{"formula": "MgAl₂Ge₂", "sg": "P-3m1", "xc": "GGA-PBE", "volume [Å³ per atom]": 20.1}
{"formula": "Cu₂ZrSI₄", "sg": "I4/m", "xc": "derived from perturbation theory for the dielectric response (r2SCAN)", "largest principal refractive index": 3.08, "largest principal Born charge of Zr [e]": 11.24}